{"formula": "ScZrFeNi", "sg": "P4mm", "xc": "DFT (r2SCAN)", "modulus of elasticity in shear [GPa]": 48.9, "E [GPa]": 128, "Poisson's ratio σ": 0.30, "calculated density [g/cm^3]": 6.49, "bulk modulus of elasticity [GPa]": 108, "universal anisotropy index A^U": 0.36}
{"formula": "CaRh₂In₂", "sg": "P4/mbm, #127", "xc": "DFT (r2SCAN)", "modulus of elasticity in shear [GPa]": 45.0, "E [GPa]": 120, "Poisson's ratio σ": 0.33, "calculated density [g/cm^3]": 8.31, "bulk modulus of elasticity [GPa]": 115, "universal anisotropy index A^U": 0.21}
{"formula": "Ca3La2Si4", "sg": "P21/c", "xc": "DFT (r2SCAN)", "modulus of elasticity in shear [GPa]": 39.4, "E [GPa]": 95.0, "Poisson's ratio σ": 0.21, "calculated density [g/cm^3]": 3.59, "bulk modulus of elasticity [GPa]": 52.7, "universal anisotropy index A^U": 0.47}
{"formula": "PdSO4", "sg": "Cc", "xc": "r2SCAN+rVV10", "modulus of elasticity in shear [GPa]": 26.0, "E [GPa]": 62.6, "Poisson's ratio σ": 0.21, "calculated density [g/cm^3]": 4.15, "bulk modulus of elasticity [GPa]": 23.9, "universal anisotropy index A^U": 19}